Simulation summary

| formula | symmetry | method | result |
|---|---|---|---|
| ZrCr₂N₃ | P3̄m1 | DFT (PBEsol) | conventional cell volume 57.72 Å³; number of atoms in the cell 6 |
| HfTi₃O₈ | C222 | SevenNet-0 (machine-learned potential) | conventional cell volume (24 atoms) 297.1 Å³ |
| Hf₃ZrSi₂ | Fmm2 | PET-MAD-S 1.6 (machine-learned potential) | conventional cell volume 450.7 Å³; number of formula units Z 4; volume per atom 18.78 Å³ |
| Cu2GaAsSe4 | I-4 | DFT (r2SCAN) | conventional cell volume (16 atoms) 370.3 Å³ |